{"formula": "AuSc₄C₃", "sg": "P6₃/mmc", "xc": "r2SCAN", "interband contribution to ε2 at 0.5 eV": 17, "interband contribution to ε2 at 0.75 eV": 27, "interband contribution to ε2 at 1 eV": 13, "interband contribution to ε2 at 1.25 eV": 19, "interband contribution to ε2 at 1.5 eV": 32, "interband contribution to ε2 at 2 eV": 29}
{"formula": "Cd₃Er", "sg": "Cmcm", "xc": "r2SCAN", "interband contribution to ε2 at 3 eV": 12, "interband contribution to ε2 at 5 eV": 5.6}
{"formula": "BaMgRhAl2", "sg": "P4/mmm", "xc": "r2SCAN", "interband contribution to ε2 at 0.5 eV": 12, "interband contribution to ε2 at 0.75 eV": 9.6, "interband contribution to ε2 at 1 eV": 10, "interband contribution to ε2 at 1.25 eV": 10, "interband contribution to ε2 at 1.5 eV": 11, "interband contribution to ε2 at 2 eV": 14}
{"formula": "Sc4Ru5Sn", "sg": "P4/mmm", "xc": "r2SCAN", "interband contribution to ε2 at 3 eV": 13, "interband contribution to ε2 at 5 eV": 12}
{"formula": "AgSr₃N", "sg": "Pm3̄m", "xc": "r2SCAN+rVV10", "interband contribution to ε2 at 0.5 eV": 33, "interband contribution to ε2 at 0.75 eV": 10, "interband contribution to ε2 at 1 eV": 5.6, "interband contribution to ε2 at 1.25 eV": 3.6, "interband contribution to ε2 at 1.5 eV": 2.8, "interband contribution to ε2 at 2 eV": 3.7}
{"formula": "YPdGe2", "sg": "R-3m", "xc": "r2SCAN", "interband contribution to ε2 at 3 eV": 15, "interband contribution to ε2 at 5 eV": 8.2}
{"formula": "Rh₂RuSc₃Ge₃", "sg": "Amm2", "xc": "r2SCAN", "interband contribution to ε2 at 0.5 eV": 9.8, "interband contribution to ε2 at 0.75 eV": 17, "interband contribution to ε2 at 1 eV": 23, "interband contribution to ε2 at 1.25 eV": 25, "interband contribution to ε2 at 1.5 eV": 19, "interband contribution to ε2 at 2 eV": 13}
{"formula": "YLa₂Se₄", "sg": "Cmcm", "xc": "r2SCAN+rVV10", "interband contribution to ε2 at 3 eV": 2.7, "interband contribution to ε2 at 5 eV": 9.1}
{"formula": "Sc4AuGaO", "sg": "Cmcm", "xc": "r2SCAN", "interband contribution to ε2 at 0.5 eV": 12, "interband contribution to ε2 at 0.75 eV": 33, "interband contribution to ε2 at 1 eV": 35, "interband contribution to ε2 at 1.25 eV": 33, "interband contribution to ε2 at 1.5 eV": 26, "interband contribution to ε2 at 2 eV": 19}
{"formula": "BaGe6", "sg": "Cmcm", "xc": "r2SCAN", "interband contribution to ε2 at 3 eV": 25, "interband contribution to ε2 at 5 eV": 8.4}
{"formula": "Y3As2S", "sg": "Immm", "xc": "r2SCAN", "interband contribution to ε2 at 3 eV": 7.6, "interband contribution to ε2 at 5 eV": 8.5}
{"formula": "Rh₁₂Ce₄Si", "sg": "Im3̄m", "xc": "r2SCAN", "interband contribution to ε2 at 0.5 eV": 86, "interband contribution to ε2 at 0.75 eV": 44, "interband contribution to ε2 at 1 eV": 35, "interband contribution to ε2 at 1.25 eV": 31, "interband contribution to ε2 at 1.5 eV": 28, "interband contribution to ε2 at 2 eV": 20}
{"formula": "Cu5PdS4", "sg": "Pmmn", "xc": "r2SCAN", "interband contribution to ε2 at 3 eV": 4.8, "interband contribution to ε2 at 5 eV": 8.3}
{"formula": "Ba2CuZnSn2", "sg": "P-6m2", "xc": "r2SCAN", "interband contribution to ε2 at 3 eV": 10, "interband contribution to ε2 at 5 eV": 7.0}
{"formula": "OsDy₃", "sg": "Pnma", "xc": "r2SCAN", "interband contribution to ε2 at 3 eV": 16, "interband contribution to ε2 at 5 eV": 6.5}
{"formula": "CaSrGe₂", "sg": "Pmc2₁", "xc": "r2SCAN", "interband contribution to ε2 at 3 eV": 10, "interband contribution to ε2 at 5 eV": 6.6}
{"formula": "La₄Sr₂As₃N₂", "sg": "I4/mmm", "xc": "r2SCAN+rVV10", "interband contribution to ε2 at 3 eV": 9.9, "interband contribution to ε2 at 5 eV": 8.3}
{"formula": "alpha-Ga", "xc": "r2SCAN", "interband contribution to ε2 at 3 eV": 20, "interband contribution to ε2 at 5 eV": 4.3}
{"formula": "BiPdSr", "sg": "Pnma", "xc": "r2SCAN+rVV10", "interband contribution to ε2 at 3 eV": 12, "interband contribution to ε2 at 5 eV": 5.5}
{"formula": "AuCs₄Se", "sg": "I4₁/amd", "xc": "r2SCAN", "interband contribution to ε2 at 0.5 eV": 14, "interband contribution to ε2 at 0.75 eV": 2.5, "interband contribution to ε2 at 1 eV": 1.4, "interband contribution to ε2 at 1.25 eV": 1.4, "interband contribution to ε2 at 1.5 eV": 0.56, "interband contribution to ε2 at 2 eV": 0.21}
{"formula": "YNi2In3", "sg": "Cmcm", "xc": "r2SCAN", "interband contribution to ε2 at 0.5 eV": 42, "interband contribution to ε2 at 0.75 eV": 41, "interband contribution to ε2 at 1 eV": 45, "interband contribution to ε2 at 1.25 eV": 35, "interband contribution to ε2 at 1.5 eV": 28, "interband contribution to ε2 at 2 eV": 17}
{"formula": "PtRuNiV", "sg": "Pmmm", "xc": "r2SCAN", "interband contribution to ε2 at 3 eV": 28, "interband contribution to ε2 at 5 eV": 6.7}
{"formula": "Ag₅Y₄Ca", "sg": "P4/mmm", "xc": "r2SCAN", "interband contribution to ε2 at 3 eV": 5.8, "interband contribution to ε2 at 5 eV": 4.6}
{"formula": "AgLa₂Si", "sg": "Amm2", "xc": "r2SCAN", "interband contribution to ε2 at 0.5 eV": 30, "interband contribution to ε2 at 0.75 eV": 39, "interband contribution to ε2 at 1 eV": 30, "interband contribution to ε2 at 1.25 eV": 24, "interband contribution to ε2 at 1.5 eV": 22, "interband contribution to ε2 at 2 eV": 18}